DFT results

We ran DFT-r2SCAN on AlGa4Au3Ca2 [P-4m2] and found that its interband part of Im ε(ω) at a photon energy of 0.5 eV is 75, its interband part of Im ε(ω) at a photon energy of 0.75 eV is 46, its interband part of Im ε(ω) at a photon energy of 1 eV is 22, its interband part of Im ε(ω) at a photon energy of 1.25 eV is 14, its interband part of Im ε(ω) at a photon energy of 1.5 eV is 10 and its interband part of Im ε(ω) at a photon energy of 2 eV is 13.

We ran DFT-r2SCAN on Sc2AgAu [P4/mmm] and found that its interband part of Im ε(ω) at a photon energy of 3 eV is 7.9 and its interband part of Im ε(ω) at a photon energy of 5 eV is 7.0.

When Sc5CN4 [I4/m] is calculated with DFT-r2SCAN, the interband part of Im ε(ω) at a photon energy of 0.5 eV is 13, the interband part of Im ε(ω) at a photon energy of 0.75 eV is 2.0, the interband part of Im ε(ω) at a photon energy of 1 eV is 5.3, the interband part of Im ε(ω) at a photon energy of 1.25 eV is 9.9, the interband part of Im ε(ω) at a photon energy of 1.5 eV is 8.8 and the interband part of Im ε(ω) at a photon energy of 2 eV is 6.5.

When Rh2NiLaB [P4/mmm] is calculated with DFT-r2SCAN, the interband part of Im ε(ω) at a photon energy of 0.5 eV is 4.7, the interband part of Im ε(ω) at a photon energy of 0.75 eV is 15, the interband part of Im ε(ω) at a photon energy of 1 eV is 20, the interband part of Im ε(ω) at a photon energy of 1.25 eV is 21, the interband part of Im ε(ω) at a photon energy of 1.5 eV is 26 and the interband part of Im ε(ω) at a photon energy of 2 eV is 29.

When PdRh2Si2 [P4/mbm] is calculated with DFT-r2SCAN, the interband part of Im ε(ω) at a photon energy of 3 eV is 8.8 and the interband part of Im ε(ω) at a photon energy of 5 eV is 9.0.

We ran DFT-r2SCAN on Y2Pt3AgSn4 [P-4m2] and found that its interband part of Im ε(ω) at a photon energy of 3 eV is 12 and its interband part of Im ε(ω) at a photon energy of 5 eV is 7.0.

When PtAgZn2 [Fm-3m] is calculated with DFT-r2SCAN, the interband part of Im ε(ω) at a photon energy of 3 eV is 4.8 and the interband part of Im ε(ω) at a photon energy of 5 eV is 5.1.

When BaNi [P63/mmc] is calculated with r2SCAN+rVV10, the interband part of Im ε(ω) at a photon energy of 0.5 eV is 39, the interband part of Im ε(ω) at a photon energy of 0.75 eV is 23, the interband part of Im ε(ω) at a photon energy of 1 eV is 19, the interband part of Im ε(ω) at a photon energy of 1.25 eV is 16, the interband part of Im ε(ω) at a photon energy of 1.5 eV is 14 and the interband part of Im ε(ω) at a photon energy of 2 eV is 14.